At the r²SCAN level, TaV2W3 (P4/mmm) shows an energy above hull of 67 meV/atom, a cohesive energy of 6.93 eV/atom, a states at Fermi level of 0.81 per eV per atom, an unenhanced Sommerfeld coefficient of 11.46 mJ/(mol K²), a density of 15.15 g/cm³ and a formation energy with spin-orbit coupling of -0.053 eV/atom. At the r²SCAN level, tetragonal Nb2FeAu (P4/mmm) shows an energy above hull of 112 meV/atom, a cohesive energy of 5.26 eV/atom, a states at Fermi level of 0.82 per eV per atom, an unenhanced Sommerfeld coefficient of 7.72 mJ/(mol K²), a density of 11.31 g/cm³ and a formation energy with spin-orbit coupling of -0.035 eV/atom. At the r2SCAN+rVV10 level, hexagonal Ni2SbTe2 (P63/mmc) shows an energy above hull of 0.0 meV/atom, a cohesive energy of 3.81 eV/atom, a states at Fermi level of 0.43 per eV per atom, an unenhanced Sommerfeld coefficient of 5.05 mJ/(mol K²), a density of 7.88 g/cm³ and a formation energy with spin-orbit coupling of -0.281 eV/atom. At the r²SCAN level, SrRhIrAs2 (I-4m2) shows an energy above hull of 7 meV/atom, a cohesive energy of 4.82 eV/atom, a states at Fermi level of 0.41 per eV per atom, an unenhanced Sommerfeld coefficient of 4.85 mJ/(mol K²), a density of 8.82 g/cm³ and a formation energy with spin-orbit coupling of -0.791 eV/atom. According to r²SCAN, tetragonal ordered Ba0.5Ca0.5IrN (P-4m2) has an energy above hull of 7 meV/atom, a cohesive energy of 5.38 eV/atom, a states at Fermi level of 0.28 per eV per atom, an unenhanced Sommerfeld coefficient of 1.98 mJ/(mol K²), a density of 8.81 g/cm³ and a formation energy with spin-orbit coupling of -0.711 eV/atom. At the r²SCAN level, CaPdGa4 (Pmma) shows an energy above hull of 95 meV/atom, a cohesive energy of 3.39 eV/atom, a states at Fermi level of 0.34 per eV per atom, an unenhanced Sommerfeld coefficient of 4.80 mJ/(mol K²) and a density of 6.33 g/cm³. According to r²SCAN, orthorhombic LaY2In2 (Cmcm) has an energy above hull of 108 meV/atom, a cohesive energy of 3.87 eV/atom, a states at Fermi level of 0.94 per eV per atom, an unenhanced Sommerfeld coefficient of 11.15 mJ/(mol K²) and a density of 6.11 g/cm³. According to r²SCAN, orthorhombic Ag3Zn (Pmmn) has an energy above hull of 18 meV/atom, a cohesive energy of 2.53 eV/atom, a states at Fermi level of 0.25 per eV per atom, an unenhanced Sommerfeld coefficient of 2.36 mJ/(mol K²) and a density of 9.82 g/cm³. According to r²SCAN, rhombohedral YScMg2Ag4 (R-3m) has an energy above hull of 4 meV/atom, a cohesive energy of 3.16 eV/atom, a states at Fermi level of 0.63 per eV per atom, an unenhanced Sommerfeld coefficient of 12.00 mJ/(mol K²) and a density of 6.37 g/cm³. According to r²SCAN, Co5Si (Cmmm) has an energy above hull of 23 meV/atom, a cohesive energy of 4.85 eV/atom, a states at Fermi level of 0.70 per eV per atom, an unenhanced Sommerfeld coefficient of 9.90 mJ/(mol K²) and a density of 8.23 g/cm³. According to r²SCAN, TiRuAl (Cmcm) has an energy above hull of 76 meV/atom, a cohesive energy of 5.53 eV/atom, a states at Fermi level of 0.58 per eV per atom, an unenhanced Sommerfeld coefficient of 4.08 mJ/(mol K²) and a density of 6.64 g/cm³. At the r²SCAN level, Ca4Pt (I41/amd) shows an energy above hull of 11 meV/atom, a cohesive energy of 3.31 eV/atom, a states at Fermi level of 0.59 per eV per atom, an unenhanced Sommerfeld coefficient of 7.00 mJ/(mol K²), a density of 3.41 g/cm³ and a formation energy with spin-orbit coupling of -0.488 eV/atom. At the r2SCAN+rVV10 level, monoclinic SbP2 (C2/m) shows an energy above hull of 115 meV/atom, a cohesive energy of 3.18 eV/atom, a states at Fermi level of 0.34 per eV per atom, an unenhanced Sommerfeld coefficient of 2.43 mJ/(mol K²), a density of 4.31 g/cm³ and a formation energy with spin-orbit coupling of 0.116 eV/atom. According to r²SCAN, orthorhombic HfFe5B2 (Immm) has an energy above hull of 111 meV/atom, a cohesive energy of 5.55 eV/atom, a states at Fermi level of 0.31 per eV per atom, an unenhanced Sommerfeld coefficient of 5.84 mJ/(mol K²), a density of 9.01 g/cm³ and a formation energy with spin-orbit coupling of -0.290 eV/atom. At the r²SCAN level, hexagonal Nb2Mn3Sn (P63/mmc) shows an energy above hull of 38 meV/atom, a cohesive energy of 4.38 eV/atom, a states at Fermi level of 0.69 per eV per atom, an unenhanced Sommerfeld coefficient of 9.72 mJ/(mol K²), a density of 8.01 g/cm³ and a formation energy with spin-orbit coupling of -0.081 eV/atom. At the r²SCAN level, TiFeNi6 (P4/mmm) shows an energy above hull of 36 meV/atom, a cohesive energy of 4.92 eV/atom, a states at Fermi level of 0.59 per eV per atom, an unenhanced Sommerfeld coefficient of 11.04 mJ/(mol K²) and a density of 8.50 g/cm³. At the r²SCAN level, orthorhombic Y2Au3Al4Si2 (Cmmm) shows an energy above hull of 0.0 meV/atom, a cohesive energy of 4.56 eV/atom, a states at Fermi level of 0.29 per eV per atom, an unenhanced Sommerfeld coefficient of 7.6 mJ/(mol K²), a density of 7.41 g/cm³ and a formation energy with spin-orbit coupling of -0.762 eV/atom. At the r²SCAN level, tetragonal CrNi9In2 (P4/mmm) shows an energy above hull of 54 meV/atom, a cohesive energy of 4.20 eV/atom, a states at Fermi level of 0.88 per eV per atom, an unenhanced Sommerfeld coefficient of 24.7 mJ/(mol K²) and a density of 9.31 g/cm³. At the r²SCAN level, Sr3Au8Sn3 (Pnnm) shows an energy above hull of 0.0 meV/atom, a cohesive energy of 3.64 eV/atom, a states at Fermi level of 0.30 per eV per atom, an unenhanced Sommerfeld coefficient of 9.9 mJ/(mol K²), a density of 11.16 g/cm³ and a formation energy with spin-orbit coupling of -0.597 eV/atom. According to r²SCAN, tetragonal Ca2NbIr4Ge3 (P-4m2) has an energy above hull of 42 meV/atom, a cohesive energy of 5.77 eV/atom, a states at Fermi level of 0.67 per eV per atom, an unenhanced Sommerfeld coefficient of 15.8 mJ/(mol K²), a density of 10.5 g/cm³ and a formation energy with spin-orbit coupling of -0.685 eV/atom. According to r²SCAN, orthorhombic LaYCu4 (Immm) has an energy above hull of 11 meV/atom, a cohesive energy of 4.15 eV/atom, a states at Fermi level of 0.53 per eV per atom, an unenhanced Sommerfeld coefficient of 7.56 mJ/(mol K²) and a density of 6.88 g/cm³. At the r²SCAN level, monoclinic MoP4 (C2/c) shows an energy above hull of 0.0 meV/atom, a cohesive energy of 4.23 eV/atom, a states at Fermi level of 0.06 per eV per atom, an unenhanced Sommerfeld coefficient of 0.70 mJ/(mol K²) and a density of 4.48 g/cm³. At the r²SCAN level, tetragonal Zr4Fe3Ru (P4/mmm) shows an energy above hull of 88 meV/atom, a cohesive energy of 5.59 eV/atom, a states at Fermi level of 0.31 per eV per atom, an unenhanced Sommerfeld coefficient of 5.92 mJ/(mol K²) and a density of 7.98 g/cm³. At the r2SCAN+rVV10 level, monoclinic La6PdSe5 (C2/m) shows an energy above hull of 20 meV/atom, a cohesive energy of 5.62 eV/atom, a states at Fermi level of 0.46 per eV per atom, an unenhanced Sommerfeld coefficient of 13.1 mJ/(mol K²) and a density of 6.56 g/cm³.